formula	space group	theory	electron DOS effective mass [mₑ]	effective density of states in the conduction band at 300 K [cm^-3]	energy difference between the first and second conduction bands [eV]	effective mass (holes) [mₑ]	effective hole mass for density of states calculations [mₑ]	N_V (300 K) [cm^-3]
AlCsMo₂O₈	P3̄m1	r2SCAN	7.2	4.9e+20	0.00	3.2	4.9	2.7e+20